Simulation summary

crystal & symmetry & case & functional & remark & result \\
\hline
monoclinic NiGa$_{2}$MoO$_{6}$ & C2/c & - & r2SCAN+U & - & average Bader charge of Ni 1.35 e; average Bader charge of Ga 1.94 e; average Bader charge of Mo 2.40 e; average Bader charge of O -1.27 e \\
tetragonal Co$_{2}$Zr$_{3}$B$_{2}$N$_{3}$ & I4/mmm & - & DFT-r2SCAN & - & density of electronic states at ε$_{F}$ 0.42 per eV per atom \\
33R-SiC & R3m & - & DFT-r2SCAN & - & maximum longitudinal piezoelectric stress coefficient 0.06 C/m2; maximum longitudinal piezoelectric strain coefficient 0.1 pC/N; largest shear component of the piezoelectric strain tensor 0.1 pC/N; abs(d$_{h}$) 0.0 pC/N; longitudinal g$_{max}$ 1.1 mV m/N; highest thickness coupling coefficient k_t² 0.0 % \\
hexagonal Pd$_{2}$BiTe & P$\bar{6}$m2 & -2.4% uniaxial strain along [1-100] & HISS & - & D(E) averaged from about 0.2 eV below to about 0.2 eV above E$_{F}$ 0.359 states/eV per atom; average band velocity magnitude at E$_{F}$ 6.951 10⁵ m/s; E$_{strain}$ 1.902 meV per atom; stress along the uniaxial loading direction (positive for tension) -1.293 GPa \\
orthorhombic Ge$_{2}$Te & Cmcm & - & r2SCAN+D4 & - & interlayer sliding barrier 6.45 meV Å⁻²; sliding energy barrier (higher value if there are two interlayer gaps) 6.45 meV Å⁻² \\
cubic Sr$_{6}$ZrO$_{8}$ & Fm$\bar{3}$m & vacancy on the Sr sublattice ($\mathrm{V_{Sr}}$) & r2SCAN with HSE06 band edges & - & PL band width W(300 K) for electron capture by the -1 state 0.64 eV \\
BaAsSe3 & P21/c & P on Se's site, site 4e at 0.36 0.5 0.27 & r2SCAN+rVV10 with HSE06 band edges & - & acceptor ionization energy (0/1-) 1.24 eV; trap depth E$_{c}$ − E$_{t}$ (0/1-) 1.18 eV \\
MnB4 & Immm & - & PBEsol+DMFT & - & max. long-lived d moment (PM state) 0.449 Bohr magnetons; largest unscreened (instantaneous) d-shell local moment 1.800 Bohr magnetons; effective mass enhancement 1.967 \\
tetragonal Ag$_{9}$Zn$_{2}$Ga & P4/mmm & - & DFT-r2SCAN & - & bare conduction-electron plasma energy E$_{p}$ 7.81 eV; smallest principal Drude plasma energy ħω_p 7.56 eV; Q$_{LSP}$ (−ε′/ε″) at 633 nm 2.7; percentage of solar radiation absorbed by an opaque slab 14 %; luminous transmittance T$_{lum}$ for a 10 nm thin film 39 %; hyperbolic spectral bandwidth Δ(ħω) 0.00 eV \\
Ag2PbMnF8 & P2/m & - & r2SCAN+U & - & nearest-neighbour Mn–F distance 1.81 angstrom; nearest-neighbour Ag–F distance 2.36 angstrom; nearest-neighbour Pb–F distance 2.47 angstrom \\
monoclinic KCaGd$_{2}$Y$_{3}$O$_{5}$Cl$_{6}$ & Cm & - & DFT-r2SCAN & - & V/N 23.1 Å^3/atom \\
cubic ordered Mg$_{0.25}$Zn$_{0.75}$S & P$\bar{4}$3m & at 600 K & DFT-r2SCAN & - & 50% quantile of the κ$_{L}$-weighted phonon frequency distribution 47 1/cm; 90% quantile of the κ$_{L}$-weighted phonon frequency distribution 96 1/cm \\
tetragonal FeSn$_{2}$(101) slab & I4/mcm & - & DFT-r2SCAN & - & electron work function 4.29 eV \\
Ni–Cu–P glass (51 at.% Ni, 30 at.% Cu and 19 at.% P) & - & - & DFT-r2SCAN & a learned potential made the glass; this method failed its lab check & κ$_{total}$(600 K) 11.8 W/m·K \\
Nb4NiInC2 & P-6m2 & - & DFT-r2SCAN & - & zz component of the Ni electric-field-gradient tensor in its principal axis system -4.01 ×10²¹ V/m²; quadrupole asymmetry parameter for nickel 0.00; magnitude of the Ni quadrupole coupling constant 15.7 MHz; highest ν$_{NQR}$(Ni) 7.86 MHz; zz component of the In electric-field-gradient tensor in its principal axis system -20.3 ×10²¹ V/m²; quadrupole asymmetry parameter for indium 0.00 \\
Mg2Ag3Al & Cmcm & - & DFT-r2SCAN & - & silver 4d density of states at the Fermi energy per eV per silver atom 0.036; aluminum 3p density of states at the Fermi energy per eV per aluminum atom 0.40 \\